Mg2In3TiS8 [R-3m, no. 166] was studied in r²SCAN, where its m_h (∥ ab) equals 7.7 m₀ and its effective hole mass along the crystallographic c axis equals 6.9 m₀. Within r²SCAN, HfZrSi [Fmmm, no. 69] is found to have a Hf-5d N(E_F) per eV per Hf atom of 0.58, a Zr-4d N(E_F) per eV per Zr atom of 0.48 and a Si-3p N(E_F) per eV per Si atom of 0.089. Within r²SCAN, MoRu3 [Pmmn] is found to have a mean Mo Bader volume of 12.7 Å^3 and a mean Ru Bader volume of 14.4 Å^3. Within r²SCAN+rVV10, Ba4SnP4 [P42/nmc, no. 137] is found to have an electron DOS mass m_de of 1.3 m₀, a N_c at 300 K of 3.6e+19 per cm³, an energy separation to the next conduction band of 0.48 eV, a hole effective mass m_h* of 1.2 m₀, a density of states effective mass of holes of 2.1 m₀ and an effective density of states in the valence band at 300 K of 7.5e+19 per cm³. Within r²SCAN, HfAu [P4/nmm, no. 129] is found to have an Im ε_inter at ħω = 0.5 eV of 6.0, an Im ε_inter at ħω = 0.75 eV of 7.3, an Im ε_inter at ħω = 1 eV of 19, an Im ε_inter at ħω = 1.25 eV of 18, an Im ε_inter at ħω = 1.5 eV of 19 and an Im ε_inter at ħω = 2 eV of 18. Sr3Mn2GaO9 [P-3m1] was studied in r²SCAN, where its Curie-Weiss temperature θ_CW equals -51 K. Within r²SCAN, Fr2CdH4 [Pnma, no. 62] is found to have a Cd 4d orbital occupancy per atom of 10, a cadmium 4d band centre (filled states only, valence band top at zero) of -6.62 eV, a H 1s orbital occupancy per atom of 1.6 and a hydrogen 1s band centre (filled states only, valence band top at zero) of -0.91 eV. Nd5O4(TeO3)2Cl3 [C2/m] was studied in r²SCAN, where its Nd 5d orbital occupancy per atom equals 1.2, its neodymium 5d band centre (filled states only, valence band top at zero) equals -2.18 eV, its Te 5s orbital occupancy per atom equals 1.4, its tellurium 5s band centre (filled states only, valence band top at zero) equals -8.20 eV, its Te 5p orbital occupancy per atom equals 1.9 and its tellurium 5p band centre (filled states only, valence band top at zero) equals -4.25 eV. Hg3O2Cl2 [P21/c, no. 14] was studied in r²SCAN, where its ν of the strongest IR band equals 531 1/cm, its IR intensity of the most intense mode equals 509 km/mol, its sum of IR intensities equals 2468 km/mol and its highest polar longitudinal optical phonon frequency equals 565 1/cm. LiCrS2 [P-3m1, no. 164] (at 600 K) was studied in r²SCAN, where its frequency at 50% cumulative lattice thermal conductivity equals 128 1/cm and its frequency at 90% cumulative lattice thermal conductivity equals 199 1/cm. Within r²SCAN+rVV10, Pbcn Mo2C(010) on P42/mnm SnO2(100) is found to have a minimum interfacial distance of 1.91 angstrom and an interface dipole barrier of -1.64 eV. BaAuGa2Al [I-4m2, no. 119] was studied in GGA-PBEsol, where its compression modulus equals 65 GPa. Within r²SCAN, HfZn3 [R-3m, no. 166] is found to have an optical dielectric constant (real part, 633 nm) of -2.7 and an ε_2 at 633 nm of 18. The H_i defect in bodieite (Bi2(SO4)(TeO3)2) (in the growth that favours it most) was studied in r²SCAN with HSE06 band edges, where its E_f(q = +1, E_F = E_VBM) equals -2.08 eV, its E_f(q = 0, E_F = E_VBM) equals 1.60 eV and its E_f(q = -1, E_F = E_VBM) equals 4.56 eV. Within r²SCAN, Ta6RhSb [Pm-3, no. 200] is found to have a calculated E_g (with SOC) of 0.00 eV. Ni2Cu3Ga8 [Cmmm, no. 65] was studied in r²SCAN, where its compression modulus equals 117 GPa. Y7Al [Fm-3m] was studied in r²SCAN, where its unscreened Drude plasma energy equals 2.22 eV, its lowest plasmon energy equals 11.78 eV, its plasmonic quality factor −ε_1/ε_2 at 633 nm equals 0.70, its α_s (opaque sample) equals 38 %, its visible transmittance T_vis at a film thickness of 10 nm equals 35 % and its mean ε2 over 800–2500 nm (interband only, no Drude term) equals 46. A C_Ga-Mg_Ga pair in GaN was studied in HSE (remark: shallow levels aren't counted), where its highest stable charge state equals 1 e and its lowest stable charge state q_min equals 0 e. Within r²SCAN, BaCu2Si2 [Cmcm] is found to have a mean Ba Bader volume of 27.9 Å^3, a mean Cu Bader volume of 15.4 Å^3 and a mean Si Bader volume of 22.6 Å^3. Within r²SCAN+rVV10, Sr4Ni3Bi8 [P-4m2, no. 115] is found to have an Im ε_inter at ħω = 3 eV of 4.8 and an Im ε_inter at ħω = 5 eV of 7.6. An Al_Hf-Sr_Hf pair in HfZrO4 [Pc, no. 7] (an ordered alloy) was studied in r²SCAN (remark: the host may rearrange around Al_Hf–Sr_Hf(0)), where its pair binding energy ((Al_Hf-Sr_Hf)^0 formed from Al_Hf^0 + Sr_Hf^0, energy cost of separating the pair) equals 1.23 eV. Within r²SCAN, La4Au2In5 [P2/m] is found to have a mean net atomic charge of La from Bader analysis of 1.39 e, a mean net atomic charge of Au from Bader analysis of -1.25 e and a mean net atomic charge of In from Bader analysis of -0.61 e. Nb6WSn [Pm-3, no. 200] was studied in r²SCAN, where its calculated E_g (with SOC) equals 0.00 eV. TiRh2Al3 [P4/mmm, no. 123] was studied in r²SCAN, where its wavenumber of the lowest-lying optical phonon at the Brillouin zone centre (negative if imaginary) equals 117.6 1/cm. Within r²SCAN, Nb2VMn3 [P63/mmc, no. 194] is found to have a G of 81.4 GPa, a Young modulus of 203 GPa, a Poisson's coefficient ν of 0.25, a crystal density of 7.63 g/cc, a hydrostatic bulk modulus of 134 GPa and a universal anisotropy factor A_U of 0.12. The V_Al^0 defect (next to 8 Al and 6 Cr) in Cr3Al4 [I4/mmm, no. 139] (35-atom cell) was studied in r²SCAN (remark: doubtful: the cells may be in different spin or electronic states, so their differences needn't come from the stated change), where its density of states N(E) averaged over approximately E_F ± 0.4 eV equals 0.356 states/eV per atom, its degree of spin polarisation around E_F equals -24.77 %, its M_tot per cell equals 13.49 μ_B and its largest atomic spin magnetic moment equals 2.438 μ_B. La5Rh3In2 [I213, no. 199] was studied in r²SCAN, where its La 5d orbital occupancy per atom equals 2.1, its lanthanum 5d band centre (filled states only, Fermi level at zero) equals -2.03 eV, its La 4f orbital occupancy per atom equals 0.2, its lanthanum 4f band centre (filled states only, Fermi level at zero) equals -1.79 eV, its Rh 4d orbital occupancy per atom equals 8.3 and its rhodium 4d band centre (filled states only, Fermi level at zero) equals -2.59 eV. BaSeS2 [P-421m] was studied in r²SCAN+rVV10 and r²SCAN, where its Fröhlich α (electrons) equals 1.61, its electron polaron binding energy equals 37 meV, its electron polaron effective mass equals 0.92 m₀, its hole Fröhlich coupling constant equals 2.05, its polaron binding energy E_p (holes) equals 47 meV and its m* (hole polaron) equals 1.9 m₀. Within r²SCAN+rVV10, WMoSe2S2 [P3m1, no. 156] is found to have a compression modulus of 56 GPa. Within r²SCAN+rVV10, NaMgF3(010) covered by ScAl3N4(010) [wurtzite (11-20)] is found to have a separation work of 1.89 J/m², a minimum interfacial distance of 1.89 angstrom and an interface dipole barrier of 0.49 eV. Hf4N3S [P63/mmc, no. 194] was studied in r²SCAN, where its DOS at the Fermi level (SOC included) equals 0.36 per eV per atom and its E_coh (SOC) equals 6.92 eV/atom. Within r²SCAN+rVV10, BaSr3Cl8 [Pm-3m] is found to have an electron DOS mass m_de of 1.2 m₀, a N_c at 300 K of 3.3e+19 per cm³, an energy separation to the next conduction band of 0.00 eV, a hole effective mass m_h* of 1.2 m₀, a density of states effective mass of holes of 4.2 m₀ and an effective density of states in the valence band at 300 K of 2.2e+20 per cm³.